{"compound": "diamond cubic Si", "space_group": "Fd-3m", "method": "Tersoff (force field)", "volume of the unit cell (8 atoms) [Å³]": 160.3}
{"compound": "Nb2Sc3Si3", "space_group": "P6_3/mcm", "method": "r2SCAN meta-GGA", "volume of the unit cell (Z = 2) [Å³]": 286.9, "volume per atom [Å³]": 17.93}
{"compound": "Ga4SiS4", "space_group": "Pa-3", "method": "r²SCAN+rVV10", "volume of the unit cell (72 atoms) [Å³]": 1479, "volume per atom [Å³]": 20.54}
{"compound": "Ni3S4", "space_group": "Fd-3m", "method": "DFT (PBE)", "volume of the unit cell [Å³]": 840.4, "number of atoms in the cell": 56}
{"compound": "C2CuK2O6", "space_group": "Fdd2", "method": "HSE06 hybrid DFT", "volume of the unit cell [Å³]": 1276, "number of formula units Z": 8, "volume per atom [Å³]": 14.50}
{"compound": "SrThBr6", "space_group": "R-3", "method": "r²SCAN+rVV10", "volume of the unit cell (hexagonal axes, Z = 3) [Å³]": 871.0}
{"compound": "Br2Pb3Sb2Se5", "space_group": "P-3m1", "method": "HSE06+D3", "volume of the unit cell [Å³]": 339.2, "number of atoms in the cell": 12}
{"compound": "ZnTe", "space_group": "F-43m", "method": "DFT (PBEsol)", "volume of the unit cell [Å³]": 223.5, "number of atoms in the cell": 8}
{"compound": "gallium(III) antimonide", "space_group": "I-4m2", "method": "DFT (PBE)", "volume of the unit cell [Å³]": 97.72, "number of atoms in the cell": 4, "volume per atom [Å³]": 24.43}
{"compound": "InN2Sc", "space_group": "C2/m", "method": "PET-OMAD-S (machine-learned potential)", "volume of the unit cell [Å³]": 285.3, "number of formula units Z": 6, "volume per atom [Å³]": 11.89}
{"compound": "Ge3Si", "space_group": "P-4m2", "method": "DFT-LDA", "volume of the unit cell [Å³]": 169.6, "number of formula units Z": 2}
{"compound": "ZrAsTe", "space_group": "Immm", "method": "r2SCAN meta-GGA", "volume of the unit cell [Å³]": 289.7, "number of atoms in the cell": 12}
{"compound": "CdZnAl4O8", "space_group": "F-43m", "method": "SevenNet-l3i5 (machine-learned potential)", "volume of the unit cell [Å³]": 578.7, "number of formula units Z": 4}
{"compound": "RuCo2IrRh2Al6", "space_group": "Pmm2", "method": "HSE06 hybrid DFT", "volume of the unit cell (Z = 1) [Å³]": 150.1}
{"compound": "AlCa3O", "space_group": "Pm-3m", "method": "PET-OMAD-S (machine-learned potential)", "volume of the unit cell [Å³]": 109.1, "number of atoms in the cell": 5}
{"compound": "trivanadium silicide", "space_group": "Fm-3m", "method": "DFT (PBEsol)", "volume of the unit cell (16 atoms) [Å³]": 201.5}